1. RbSnCl3 (rubidium tin trichloride) in P21/m, (100) slab, 5.5-Å-thick slab: r²SCAN surface ionisation energy 6.76 eV
2. SrAl12O19 (strontium hexaaluminate) in P63/mmc, (10-12) slab, terminated by O (out of AlO) over a half-occupied layer of Al, AlO, O, 3 Al, Al2O8, O, 5 O, Sr, Al (out of AlO) and Al3O2, from the bulk band edges: r²SCAN surface ionisation energy 6.48 eV
3. In2GeS4 (100) in C2/m: r²SCAN surface ionisation energy 5.45 eV
4. hafnium vanadium oxide HfV2O6 in C2/m, (001) slab, terminated by O over V, from the bulk band edges: HSE06 surface ionisation energy 6.49 eV
5. CaTa2O6 (calcium metatantalate) in Pnma, (100) slab, terminated by 2 O over Ca, from the bulk band edges: r²SCAN surface ionisation energy 7.63 eV
6. copper indium aluminum telluride Cu2InAlTe4 in I-4, (101) slab, terminated by Te over In, from the bulk band edges: r2SCAN+rVV10 surface ionisation energy 4.91 eV
7. Y3NbO7 in P-1, (-112) surface, ending in O over O and O, from the bulk band edges: HSE06 surface ionisation energy 7.40 eV
8. C4H14Br4N2Pb (001) in P-1, terminated by a half-occupied layer of Pb over 2 Br, from the bulk band edges: HSE06 surface ionisation energy 5.60 eV
9. YSrBS4 (001) in P21/m, terminated by Sr over S, from the bulk band edges: r²SCAN surface ionisation energy 3.32 eV
10. Cd3MgSeTe3 (11-20) in P3m1, 4.5-Å-thick slab: HSE06 surface ionisation energy 6.27 eV
11. indium niobium fluoride InNbF6 in Fm-3m, (100) slab, terminated by F over InNbF4, from the bulk band edges: HSE06 surface ionisation energy 7.61 eV
12. magnesium zinc selenide MgZn2Se3 in Cc, (010) slab, terminated by MgZnSe2 over MgZnSe2, from the bulk band edges: r²SCAN surface ionisation energy 6.06 eV
13. K2TeOF4 (001) in Cmcm, terminated by 2 F over K2TeO, from the bulk band edges: r²SCAN surface ionisation energy 7.21 eV
14. lanthanum manganese gallium sulfide La3MnGaS7 in P63, (10-10) slab, terminated by S over S and La, from the bulk band edges: r²SCAN surface ionisation energy 5.67 eV
15. SnCrGeO6 (100) in P42nm, terminated by 2 O over O, from the bulk band edges: r2SCAN+U surface ionisation energy 7.67 eV
16. barium strontium silver phosphide BaSrAg2P2 in P-3m1, (0001) slab, terminated by a half-occupied layer of Sr over AgP, from the bulk band edges: HSE06 (remark: The ionisation energy lies outside the usual range, so it may be wrong) surface ionisation energy 1.21 eV
17. pyrochlore Pt2Tl2O7 (110): r²SCAN surface ionisation energy 5.96 eV
18. K2PtBr4 (potassium tetrabromoplatinate(II)) in P4/mmm, (100) slab, terminated by a half-occupied layer of K over 2 Br, from the bulk band edges: r2SCAN+rVV10 surface ionisation energy 4.53 eV
19. BaTi2O5 (barium dititanate) in Pnma, (010) slab, terminated by BaTi2O5 over BaTi2O5, from the bulk band edges: HSE06 surface ionisation energy 6.58 eV
20. Sr6ScGa(BO3)6 in R-3, (11-20) surface: r²SCAN surface ionisation energy 3.87 eV
21. BiSbS3 (100) in Pnma: r2SCAN+rVV10 surface ionisation energy 5.81 eV
22. Na2GeTeO6 (11-24) in P-31c, terminated by NaO over GeTeO4, from the bulk band edges: r²SCAN surface ionisation energy 6.47 eV
23. calcium cobalt oxide Ca4CoO6 in R-3c, (11-20) slab, terminated by 2 Ca over 2 O, from the bulk band edges: r2SCAN+U surface ionisation energy 4.32 eV
24. IrAsTe (100) in P213: r2SCAN+rVV10 surface ionisation energy 5.08 eV
25. Cd2Mn3O8 in C2/m, (110) surface, ending in O over O and Cd, from the bulk band edges: HSE06 surface ionisation energy 7.29 eV
26. Pb2NaIO6 (001) in P21/c, terminated by Pb over O, from the bulk band edges: r²SCAN surface ionisation energy 5.78 eV
27. Zn(N3)2 (zinc azide) in C2, (20-1) slab, terminated by a half-occupied layer of N over N, from the bulk band edges: HSE06 surface ionisation energy 7.26 eV
28. ZnIn4P4S in R3m, (01-120) surface, ending in ZnIn4P4S over ZnIn4P4S, from the bulk band edges: r2SCAN+rVV10 surface ionisation energy 5.18 eV
29. Ba2GeSb4S10 in P42/mbc, (001) surface, ending in 2 S over Ba2Ge, from the bulk band edges: HSE06 surface ionisation energy 6.01 eV
30. lanthanum tantalum oxide LaTa3O9 in Pnma, (010) slab, terminated by a half-occupied layer of LaO3 over 2 O, from the bulk band edges: r²SCAN surface ionisation energy 6.58 eV
31. Mg2Cd3S4Se in R3m, (11-20) surface, 4.1 Å film: r²SCAN surface ionisation energy 6.23 eV
32. barium cadmium sulfide BaCdS2 in Pnma, (101) slab: r2SCAN+rVV10 surface ionisation energy 4.86 eV